| Formula | Space group | System | expt. | Method | Remark | Result |
|---|---|---|---|---|---|---|
| CsPO2F2 | Pnma | electrons | - | r2SCAN + SOC | - | (S²σ/τ)_max at T = 900 K 15 ×10¹⁰ W/(m K² s) |
| Bi2Ca2Sr2O | I4/mmm | conduction electrons | - | HSE06 + SOC | - | maximum S²σ/τ at 900 K for abs(S) ≥ 100 μV/K 12 ×10¹⁰ W/(m K² s) |
| InZnNO | Pmc21 | (010) surface, slab thickness = 17.4 Å | - | hybrid DFT (HSE06) | - | surface ionization potential (IP) 6.05 eV |
| In3NbHf4 | P4/mmm | - | - | DFT (r2SCAN) | - | mean Bader charge on hafnium atoms 0.80 e; mean Bader charge on niobium atoms -0.54 e; mean Bader charge on indium atoms -0.89 e |
| Sc6SiBi2 | P-62m | - | - | DFT (r2SCAN) | - | Sc 3d orbital occupancy per atom 1.9; mean energy of the filled scandium 3d states measured from the Fermi level -1.46 eV; Si 3p orbital occupancy per atom 3.4; mean energy of the filled silicon 3p states measured from the Fermi level -2.61 eV; Bi 6s orbital occupancy per atom 1.6; mean energy of the filled bismuth 6s states measured from the Fermi level -11.58 eV |
| In3Pd2Ba3 | Cmcm | - | - | DFT (r2SCAN) | - | Re εr at 633 nm wavelength -3.7; dielectric loss factor ε″ at 633 nm wavelength 9.9 |
| Na6MnO4 | P63mc | - | - | r2SCAN+U | - | μ_0M_s 0.39 T |
| MnP-type PtSi | - | dilute As dopant | - | DFT (r2SCAN) | it replaces Si | solution energy referenced to the solute chemical potential at saturation 1.26 eV; volume change of the host lattice 4.3 Å³ per solute atom |
| CoB(001) [Pnma]/MgF2(110) [P42/mnm] | - | - | - | r2SCAN+rVV10 | - | d_min (film–substrate) 1.97 Å; potential step due to the interface dipole -0.07 eV |
| Y4SiSbSe2 | P2/m | - | - | r2SCAN+rVV10 | - | ρλ product along the least favorable axis 28.2 ×10⁻¹⁶ Ω m² |
| BiMg2O6P | Pnma | Li_Mg, crystallographic site 4c, frac. coords. [0.41, 0.25, 0.8] | - | DD-RSH-CAM | further charges may be stable | (0/−) charge transition level above the VBM 1.63 eV; (0/−) charge transition level below the CBM 4.92 eV |
| hexagonal LiKSO4 | - | - | - | DFT (r2SCAN) | - | electron density-of-states effective mass 0.61 m_e; conduction-band effective DOS at room temperature 1.2e+19 per cm³; E_CB2 − E_CB1 1.40 eV; hole effective mass mp* 5.8 m_e; DOS effective mass m*_DOS (holes) 9.5 m_e; Nv at room temperature 7.3e+20 per cm³ |
| PtPS | P213 | - | - | hybrid DFT (HSE06) | - | bandgap calculated with spin–orbit coupling (SOC) 0.00 eV |
| ZnMnGe | P4/nmm | - | - | HISS | not the ground state | DOS within ~0.2 eV of EF 0.254 states/eV per atom; degree of spin polarisation around EF -5.40 %; highest spin magnetic moment among all atomic sites 4.290 Bohr magnetons |
| Ti3CrMg2S8 | R-3m | - | - | DFT (r2SCAN) | - | d ln μ/d ln V of the magnetic moment μ 0.32; bulk modulus (K) 82.5 GPa |
| NaV3S2O14H6 | R-3m | - | Curie-Weiss temperature = 53 K | r2SCAN+U | - | mean-field estimate of the ordering temperature 89 K; paramagnetic Curie temperature θp 89 K |
| Cr4OF11 | P2 | - | - | r2SCAN+U | - | μ_O -0.40 Bohr magnetons |
| CaICl | Pnma | - | - | r2SCAN+rVV10 | - | V/N 34.2 Å3/atom |
| BiPu4Sb3 | Pm-3m | - | - | DFT (PBEsol) | - | a-axis length 6.194 Å; density 10.84 g/cc; mean NN distance 3.097 Å |
| Al4InAg3La2 | P-4m2 | Au_Ag (5-fold site), 1/12 substitution | - | OFR2 | - | DOS within ~0.4 eV of EF 0.453 states/eV per atom |
| thortveitite-type Sc2Si2O7 | - | biaxially strained by +1.2% in the (001) plane | unstrained Sc2Si2O7 (thortveitite, C2/m): refractive index = 1.756 (single crystal, at 589 nm, least principal value) | DFT (PBEsol) | - | lowest zone-center optical phonon frequency (negative if imaginary) 134.9 cm-1; average high-frequency dielectric constant 3.602; n∞ (orientational average) 1.898 |
| GaAu5Sr | I-4m2 | (100) surface, slab thickness = 7.1 Å | - | hybrid DFT (HSE06) | doubtful: it includes the strain energy of another functional's geometry | surface energy γ 0.78 J/m^2 |
| Sn2Pd5Rh | Pbam | - | - | DFT (r2SCAN) | - | Re εr at 633 nm wavelength -11; dielectric loss factor ε″ at 633 nm wavelength 30 |
| Ti2Mn4Zn3C3 | C2/c | - | - | DFT (r2SCAN) | - | free-carrier plasma frequency 1.17 eV; square root of the mean-square Fermi velocity 1.43 ×10⁵ m/s; resistivity–mean free path product (ρλ) 64.3 ×10⁻¹⁶ Ω m²; lowest plasma frequency ωp 0.89 eV; maximum plasma frequency 1.38 eV; ρλ product along the best axis 46.1 ×10⁻¹⁶ Ω m² |